Formula, Space group, Functional, Energy above hull [meV/atom], Cohesive energy [eV/atom], States at Fermi level [per eV per atom], Unenhanced Sommerfeld coefficient [mJ/(mol K²)], Density [g/cm³], Formation energy with spin-orbit coupling [eV/atom]
ytterbium thallium nitride (Yb3TlN), #221, r2SCAN, 0.0, 3.54, 2.39, 28.15, 11.12, -1.032
potassium strontium actinium oxide (K3SrAc2O6), #12, r2SCAN, 51, 4.86, 0.46, 13.1, 5.36, -2.503